DFT results

| Formula | Symmetry | Case | Method | Remark | Result | experimental value |
|---|---|---|---|---|---|---|
| TiSe3 | P21/m, monoclinic | tellurium-on-selenium substitution (Te_Se) (site 3 of 3), 1 in 24 | SOGGA | doubtful: it includes the strain energy of another functional's geometry | substitution energy E_sub 0.60 eV | - |
| YHfF7 | P21, monoclinic | electron carriers | r2SCAN with spin–orbit coupling | - | Seebeck coefficient (1e+18 cm⁻³ doping, 300 K) -632 μV K⁻¹; Seebeck coefficient (1e+19 cm⁻³ doping, 300 K) -434 μV K⁻¹; Seebeck coefficient (1e+20 cm⁻³ doping, 300 K) -242 μV K⁻¹; Seebeck coefficient (1e+21 cm⁻³ doping, 300 K) -88 μV K⁻¹ | - |
| LaCe3Sm2N6 | C2/m | - | HSE06 hybrid DFT | 4f levels left out | computed electronic band gap 0.00 eV | - |
| ordered Ba0.5Ca0.5Al2O4 | P-31m, trigonal | - | r2SCAN shifted to the HSE06 gap | - | photon energy at which the direct absorption coefficient reaches 1 μm⁻¹ 6.93 eV; computed absorption onset relative to the band gap 0.61 eV; photon energy at which the direct absorption coefficient reaches 10 μm⁻¹ 7.43 eV; direct optical absorption coefficient α at λ = 589 nm 0.00 per μm; limiting efficiency of a 0.5-micrometre-thick solar cell based on the direct absorption spectrum 0.0 % | - |
| Ca4Al2Si2O11 | C2, monoclinic | aluminum-on-silicon antisite defect (Al_Si) | r2SCAN with HSE06 band edges | further charges may be stable | FWHM at 300 K of the luminescence from electron capture by a centre of charge 0 0.76 eV | - |
| Al4NP2As | Amm2, orthorhombic | - | GFN1-xTB (tight binding) | - | lowest zone-centre optic mode frequency (negative when imaginary) 58.52 cm^-1 | - |
| Fe2Co5Si | Pbam, orthorhombic | neutral silicon-on-iron antisite defect (Si_Fe), 32-atom cell, from the pure elements | DFT (PBEsol) | - | E_f -1.62 eV | - |
| V12Pt3Si | Pmmm, orthorhombic | - | r2SCAN meta-GGA | - | heat of formation -0.50 eV/atom | - |
| Pb3O4 | Pbam, orthorhombic | at 3 GPa | HISS | - | computed electronic band gap 2.25 eV | Pb3O4 (red lead, P42/mbc) at ambient pressure: band gap 2.14 eV |
| Mn2VGa3 | P4/mmm, tetragonal | - | PBEsol+DMFT | - | computed electronic band gap 0.00 eV | - |
| Zr2TaC2 | C2/c | - | r2SCAN meta-GGA | metallic, and in good metals electrons carry most of the heat | electronic thermal conductivity LσT at 300 K (Wiedemann–Franz) 29 W/(m·K); ratio of bulk to shear moduli (K/G) 1.47; longitudinal sound velocity 6.46 km/s; shear sound velocity 3.86 km/s; mean acoustic wave velocity 4.27 km/s; ΘD 518 K; minimum lattice thermal conductivity 1.3 W/(m·K) | - |
| ScPd4Cu | C2/m, monoclinic | - | r2SCAN meta-GGA | - | electric field gradient Vzz at Sc -1.01 ×10²¹ V/m²; EFG asymmetry parameter η at the Sc site 0.85; Sc quadrupolar coupling magnitude 5.35 MHz; Sc NQR frequency ν_NQR (highest line) 1.06 MHz; electric field gradient Vzz at Cu 3.91 ×10²¹ V/m²; EFG asymmetry parameter η at the Cu site 0.57 | - |